DFT results

rhombohedral indium gallium vanadium oxide (In$_2$GaVO$_6$) in R3 / r2SCAN+U / C$_{15}$: -9.1 GPa
rhombohedral LaPd$_4$Cu$_2$Al intermetallic in R$\bar{3}$m / DFT-r2SCAN / reflectance at 450 nm: 49 % / reflectance at 550 nm: 55 % / reflectance at 633 nm: 60 % / reflectance at 650 nm: 62 %
P-62m CaAgAs(10-10) on Fm-3m GeTe(111) / r2SCAN+rVV10 with HSE06 band edges / valence band step from GeTe to CaAgAs: 0.169 eV
SrAl4O7 in C2/c / DFT-r2SCAN / dE_g/dT due to thermal expansion at 300 K: -0.05 meV/K / ΔE$_g$ from zero-point lattice expansion: -42 meV / thermal expansion (TE) correction to the static-lattice bandgap at 300 K: -48 meV
rhombohedral potassium gold antimonide (K$_3$Au$_3$Sb$_2$) in R$\bar{3}$m, O-for-Sb substitution / r2SCAN+rVV10 with HSE06 band edges / zero-phonon line for hole capture in charge state 0: 0.97 eV / lattice reorganization energy λ (h⁺ capture, initial q = 0): 0.46 eV / photoluminescence peak energy for radiative recombination of a valence-band hole with the defect in charge state 0: 0.51 eV / emission linewidth at 300 K for hole capture by the 0 charge state: 0.36 eV
monoclinic AgBS$_2$ in P2$_1$ / DFT-r2SCAN / electric field gradient V$_{zz}$ at Ag: -6.40 ×10²¹ V/m² / asymmetry parameter η of the Ag EFG tensor: 0.19 / electric field gradient V$_{zz}$ at B: 2.35 ×10²¹ V/m² / asymmetry parameter η of the B EFG tensor: 0.33 / size of the B NMR quadrupolar coupling C$_Q$: 2.31 MHz / highest B NQR frequency: 1.17 MHz
Ac4CuO7 in C2/m / r2SCAN shifted to the HSE06 gap / n$_∞$: 2.11 / ε$_{inf}$: 4.45 / n(589 nm): 2.24 / double refraction at long wavelengths: 0.412 / Δn at 589 nm: 0.661 / energy at which direct absorption first reaches 1 per micrometre: 3.15 eV
Na3ScU2S6 in C2/m / DFT-r2SCAN / magnitude of the Sc spin magnetic moment with spin-orbit coupling: 0.17 μB / magnitude of the U spin magnetic moment with spin-orbit coupling: 2.35 μB / total spin moment (SOC included): 5.77 μB per formula unit
CuAu-ordered GaAs$_{0.5}$P$_{0.5}$ in P$\bar{4}$m2, P vacancy / r2SCAN with HSE06 band edges (remark: further charges may be stable) / ZPL energy for electron capture by the +1 charge state: 0.96 eV / lattice relaxation energy for electron capture by the +1 charge state: 0.44 eV / mean phonon energy ħω for electron capture at q = +1: 13 meV / lower limit on the Huang–Rhys factor for electron capture by a center of charge +1: 33.4 / classical barrier for electron capture by multiphonon emission at a center of charge +1: 0.16 eV / luminescence peak if a centre of charge +1 captures an electron radiatively: 0.52 eV
RuCuAl2 in R3m / DFT-PBEsol (remark: doubtful) / avg. Fermi velocity v$_F$: 4.741 10⁵ m/s
orthorhombic rubidium cerium silver selenide (RbCe$_2$AgSe$_4$) in Cmcm / r2SCAN+rVV10 / shortest Ag–Se bond length: 2.62 Å / shortest Ce–Se bond length: 2.96 Å / shortest Rb–Se bond length: 3.34 Å
tetragonal LaNiGeN in P4/nmm / DFT-PBEsol / volume: 15.7 Å3/atom
orthorhombic La$_2$Au intermetallic in Pnma / DFT-r2SCAN / worst-axis resistivity scaling figure of merit ρ$_0$ × λ: 37.8 ×10⁻¹⁶ Ω m²
cubic UAgCu$_4$ intermetallic in F$\bar{4}$3m, Zr-for-U substitution, 1 of 4 replaced / DFT-PBEsol (remark: not the ground state) / D(E) averaged from about 0.4 eV below to about 0.4 eV above E$_F$: 1.187 states/eV per atom / spin polarisation in the vicinity of the Fermi level: 64.61 % / total spin magnetic moment of the cell: 4.241 μB / max. atomic spin moment m$_s$: 1.487 μB
Pd2Si in P-62m, +1% biaxial strain in the (10-10) plane / DFT-HSE06 / calculated E$_{gap}$: 0.00 eV; vs experimental value: unstrained Pd2Si (P-62m): band gap 0 eV (a metal, no gap)
hexagonal SrAg$_2$Al$_3$ intermetallic in P6/mmm / DFT (LDA) (remark: without LO-TO splitting) / ω$_{max}$(Γ): 363 cm-1